Within PET-OMAD-S (machine-learned potential), Pb3GeO8 (space group P-4m2) is found to have a conventional cell volume (12 atoms) of 178.0 Å³ and a volume per atom of 14.83 Å³.

CsCuPTeSe2 (space group P2_1/c) was studied in r2SCAN, where its cell volume (Z = 4) equals 753.8 Å³ and its volume per atom equals 31.41 Å³.

Within PET-OMat-S (machine-learned potential), HfAu2 (space group I4/mmm) is found to have a unit-cell volume of 112.0 Å³ and a number of formula units Z of 2.

Within r2SCAN, Fe4AsP (space group Pm) is found to have a unit-cell volume of 222.5 Å³ and a number of formula units Z of 3.

Within EAM (force field), Co2Pt2NiAl (space group C2/m) is found to have a conventional cell volume of 155.1 Å³ and a number of atoms in the cell of 12.

KAsSe2 (space group Cc) was studied in r2SCAN, where its volume of the conventional unit cell (Z = 8) equals 1022 Å³ and its volume per atom equals 31.95 Å³.

C7H8Se (space group P2_1) was studied in r²SCAN+D3(BJ), where its cell volume equals 338.8 Å³ and its number of formula units Z equals 2.

Dy3Pd2Ge3 (space group Cmcm) was studied in r2SCAN, where its unit cell volume equals 647.7 Å³ and its number of atoms in the cell equals 32.